compound  space group  system  functional  remark  result
Pt2BeGa2  P-3m1  start: r²SCAN  G₀W₀@r²SCAN  -  hot-electron lifetime at 2 eV (G0W0) 16.8 fs; G0W0 electron inelastic scattering length at 2 eV 12.6 nm; G0W0 hole lifetime at 2 eV 12.3 fs; G0W0 hole inelastic mean free path at 2 eV 5.5 nm; G0W0 electron inelastic scattering length at 5 eV 2.9 nm
Ac2HgPuO8  P2/m  -  r²SCAN  -  electron occupation of the 5d subshell per mercury atom 9.6; occupied Hg 5d band centre relative to the VBM -5.14 eV; electron occupation of the 6d subshell per actinium atom 1.0; occupied Ac 6d band centre relative to the VBM -2.45 eV; electron occupation of the 5f subshell per actinium atom 0.4; occupied Ac 5f band centre relative to the VBM -1.82 eV
Cd6ZnS2Se5  R3m  -  DFT-LDA  -  theoretical smallest direct gap 0.456 eV
K2BaMo2O8  R-3m  electrons  r²SCAN with spin–orbit coupling  -  thermopower S with 1e+18 carriers/cm³ at 900 K -838 μV K⁻¹; thermopower S with 1e+19 carriers/cm³ at 900 K -640 μV K⁻¹; thermopower S with 1e+20 carriers/cm³ at 900 K -441 μV K⁻¹; thermopower S with 1e+21 carriers/cm³ at 900 K -245 μV K⁻¹
La2ZnAl  Pmm2  -  r²SCAN  -  mean Bader basin volume V_Bader of La 25.2 Å³; mean Bader basin volume V_Bader of Zn 25.9 Å³; mean Bader basin volume V_Bader of Al 28.2 Å³
Ba2GeP2  P2_1/c  electrons  r²SCAN with spin–orbit coupling  The undoped crystal's own electrons and holes change the coefficient by 10 μV/K or more up to 10¹⁸ per cm³ at 600 K and up to 10¹⁹ at 900 K, and the second set's often at heavier doping and lower temperature too. Those values hang on the gap, and on giving electrons and holes the same relaxation time. r2SCAN usually makes a gap too narrow. HSE06 gives these bands a gap of 0.94 eV  highest power factor normalised by the relaxation time at 300 K 10 ×10¹⁰ W/(m K² s); highest power factor normalised by the relaxation time at 600 K 22 ×10¹⁰ W/(m K² s); highest power factor normalised by the relaxation time at 900 K 30 ×10¹⁰ W/(m K² s)
Mg2CuZn  Cmcm  -  r²SCAN  -  absolute value of eQV_zz/h at the copper nucleus 5.81 MHz; highest Cu NQR frequency 2.93 MHz; Zn-site Vzz 5.63 ×10²¹ V/m²; Zn-site field-gradient asymmetry parameter 0.92; absolute value of eQV_zz/h at the zinc nucleus 16.6 MHz; highest Zn NQR frequency 4.45 MHz
Y2V2O7  P-1  -  r²SCAN+U  -  45 component of the elastic stiffness tensor in Voigt notation -11.4 GPa; 46 component of the elastic stiffness tensor in Voigt notation -0.5 GPa; 56 component of the elastic stiffness tensor in Voigt notation -1.8 GPa
AcMgTlH  P4/nmm  -  r²SCAN  -  Tl-site Vzz 8.61 ×10²¹ V/m²; Tl-site field-gradient asymmetry parameter 0.00; H-site Vzz -0.14 ×10²¹ V/m²; H-site field-gradient asymmetry parameter 0.00; absolute value of eQV_zz/h at the hydrogen nucleus 0.0099 MHz; highest H NQR frequency 0.0074 MHz
La2Ru2Ge2B  C2/m  -  r²SCAN  -  B-site Vzz -1.88 ×10²¹ V/m²; B-site field-gradient asymmetry parameter 0.23; absolute value of eQV_zz/h at the boron nucleus 1.84 MHz; highest B NQR frequency 0.930 MHz
a-Ti0.81Hf0.11Bi0.08O1.96  -  -  r²SCAN+rVV10  a learned potential made the glass  average BEC of Bi 4.66 e; average BEC of Hf 5.44 e; average BEC of O -2.68 e; average BEC of Ti 5.27 e
Cl  Pbca  under 8 GPa  r²SCAN-L  -  average electron effective mass 0.96 m_e
cubic MgO2  -  -  r²SCAN  -  lowest zone-center optical phonon frequency (negative if imaginary) 228.0 cm⁻¹; lattice thermal conductivity (κxx + κyy + κzz)/3 at 300 K 39.82 W/(m K); isotropic average of the lattice thermal conductivity tensor at 300 K in the absence of isotopic disorder 42.38 W/(m K)
Ti2TaRu  P4/mmm  -  r²SCAN  -  interband imaginary permittivity ε″ at 0.5 eV 64; interband imaginary permittivity ε″ at 0.75 eV 34; interband imaginary permittivity ε″ at 1 eV 26; interband imaginary permittivity ε″ at 1.25 eV 30; interband imaginary permittivity ε″ at 1.5 eV 29; interband imaginary permittivity ε″ at 2 eV 24
C4O4N4Cl2  P2_1/c  -  r²SCAN+rVV10  -  convex hull distance ΔE_hull 775 meV/atom; E_coh 4.46 eV atom⁻¹; ρ 2.07 g/cc
C10H10N4O  Cc  -  r²SCAN+rVV10  -  11 component of the elastic stiffness tensor in Voigt notation 16.1 GPa; 12 component of the elastic stiffness tensor in Voigt notation 12.0 GPa; 13 component of the elastic stiffness tensor in Voigt notation 14.3 GPa; 22 component of the elastic stiffness tensor in Voigt notation 18.2 GPa; 23 component of the elastic stiffness tensor in Voigt notation 10.0 GPa; 33 component of the elastic stiffness tensor in Voigt notation 28.5 GPa
Pt3Pd2Cu  P-3m1  -  GGA-PBEsol  -  near-Fermi-level density of states (DOS, window half-width ≈ 0.2 eV) 1.520 states/eV per atom; G_VRH 70.02 GPa; Hill Young's modulus EH 191.6 GPa; c11 383.9 GPa; c12 191.0 GPa; c13 172.0 GPa
ScMo2  Fd-3m  -  r²SCAN  -  ωp 5.62 eV; root-mean-square Fermi velocity 4.69 ×10⁵ m/s; bulk resistivity × electron mean free path 7.87 ×10⁻¹⁶ Ω m²
KScHBP2O9  P-1  -  r²SCAN  -  root-mean-square displacement of K along one axis at 298 K 0.132 angstrom; root-mean-square displacement of Sc along one axis at 298 K 0.078 angstrom; root-mean-square displacement of H along one axis at 298 K 0.208 angstrom; root-mean-square displacement of B along one axis at 298 K 0.084 angstrom; root-mean-square displacement of P along one axis at 298 K 0.075 angstrom; root-mean-square displacement of O along one axis at 298 K 0.101 angstrom
O3-NaScO2  R-3m  holes  r²SCAN with spin–orbit coupling  -  highest power factor normalised by the relaxation time at 300 K 30 ×10¹⁰ W/(m K² s); highest power factor normalised by the relaxation time at 600 K 57 ×10¹⁰ W/(m K² s); highest power factor normalised by the relaxation time at 900 K 72 ×10¹⁰ W/(m K² s)
Hg3SSe2  I-4m2  -  PET-OMat-S (machine-learned potential)  -  average volume per atom 29.5 Å^3/atom
WNiBe  Imma  -  r²SCAN  -  ρ 12.54 g/cc; energy above the lowest-energy combination of other phases 79 meV/atom; E_coh 5.70 eV atom⁻¹; density of states at the Fermi level 0.72 per eV per atom
LiAcPu2N4  Cmcm  -  r²SCAN  -  nearest-neighbour bond length d(Li–N) 1.97 angstrom; nearest-neighbour bond length d(Pu–N) 2.26 angstrom; nearest-neighbour bond length d(Ac–N) 2.66 angstrom
Mg8Sn2Si  C2/m  -  r²SCAN  -  11 component of the elastic stiffness tensor in Voigt notation 43.9 GPa; 12 component of the elastic stiffness tensor in Voigt notation 31.1 GPa; 13 component of the elastic stiffness tensor in Voigt notation 40.8 GPa; 22 component of the elastic stiffness tensor in Voigt notation 97.9 GPa; 23 component of the elastic stiffness tensor in Voigt notation 28.7 GPa; 33 component of the elastic stiffness tensor in Voigt notation 60.6 GPa